DFT results

1. Sr3C [Cmme]: r2SCAN meta-GGA volume of the conventional unit cell 592.3 Å³, number of atoms in the cell 16
2. Li-Ti-Cu compound LiTiCu₂ [P4/nmm, no. 129]: r2SCAN meta-GGA volume of the conventional unit cell 109.3 Å³, number of atoms in the cell 8
3. D022 zirconium trialuminide: PET-MAD-S 1.6 (machine-learned potential) volume of the conventional unit cell 139.4 Å³, number of formula units Z 2
4. Mg-Ti-Rh compound Mg₃TiRh₄ [P4/mmm, no. 123]: TM volume of the conventional unit cell 116.2 Å³, number of atoms in the cell 8